{"compound": "KAg2OsCl8", "space_group": "#2", "method": "r²SCAN+rVV10", "cell volume per atom [Å³ per atom]": 24.5}
{"compound": "KYIn2Cl6", "space_group": "R3", "system": "R3 order with 60% unlike pairs", "method": "PET-MAD-S 1.6 (machine-learned potential)", "cell volume per atom [Å³ per atom]": 33.4}